Simulation summary

compound; space group; functional; result
SrAgTeF; #129; r2SCAN+rVV10; "volume of the conventional unit cell 178.2 Å³; number of atoms in the cell 8; volume per atom 22.27 Å³"
CsSrTeF; #129; HSE06; unit cell volume (8 atoms) 255.7 Å³